First-principles data

With SevenNet-0+D3(BJ) (machine-learned potential), we obtain for AsSbSe2Te (R3m) a unit cell volume (hexagonal axes, 15 atoms) of 387.1 Å³. With r²SCAN+U, we obtain for Bi3MnO7 (Pm, monoclinic) a conventional cell volume of 305.4 Å³ and a number of atoms in the cell of 22. With DFT-PBE, we obtain for Li3ZnSn (R3m, rhombohedral) a volume of the conventional unit cell (hexagonal axes) of 255.6 Å³, a number of formula units Z of 3 and a volume per atom of 17.04 Å³. With PET-MAD-S 1.6 (machine-learned potential), we obtain for TaWN2 (P-6m2) a unit cell volume of 41.81 Å³, a number of atoms in the cell of 4 and a volume per atom of 10.45 Å³. With PET-OMat-S (machine-learned potential), we obtain for In2SnGeTe4 (P2/m) a unit-cell volume of 243.9 Å³ and a number of atoms in the cell of 8. Calculations on CdAl2Se4 (I-42m) with AM05 yield a cell volume V (14 atoms) of 358.4 Å³ and a volume per atom of 25.60 Å³. With r²SCAN+U, we obtain for Mg7MnMo16O32 (I-42m, tetragonal) a unit cell volume (112 atoms) of 1361 Å³ and a volume per atom of 12.15 Å³. With GFN1-xTB (tight binding), we obtain for InGaAlP3 (P3m1, trigonal) a unit cell volume of 138.6 Å³, a number of atoms in the cell of 6 and a volume per atom of 23.11 Å³. With r²SCAN+U, we obtain for Rb2Co(H2P2O7)2·2H2O (P-1) a cell volume (Z = 1) of 370.8 Å³. Calculations on Li2FeCl4 (lithium iron(II) chloride) (Cmmm, orthorhombic) with PET-OMat-S (machine-learned potential) yield a cell volume of 273.4 Å³ and a number of atoms in the cell of 14. Calculations on CaSnO3 (calcium stannate) (R3c, rhombohedral) with DFT (LDA) yield a cell volume (hexagonal axes, 30 atoms) of 376.4 Å³ and a volume per atom of 12.55 Å³. Calculations on Hf2IrSi2 (Immm) with DFT-r2SCAN yield a cell volume (Z = 2) of 162.3 Å³. Calculations on ordered Zr0.5Ti0.5C (Pmmn, orthorhombic) with DFT-PBE yield a volume of the conventional unit cell of 92.59 Å³ and a number of atoms in the cell of 8. Calculations on SnGe4SiN8 (C2/m, monoclinic) with PET-OMAD-S (machine-learned potential) yield a cell volume V (28 atoms) of 285.5 Å³. With DFT-r2SCAN, we obtain for CaPtGaSn (Cmc2_1, orthorhombic) a volume of the conventional unit cell (Z = 4) of 332.8 Å³. Calculations on Zn2Sn2Sb3P (C2, monoclinic) with DFT (LDA) yield a unit cell volume of 443.2 Å³ and a number of atoms in the cell of 16.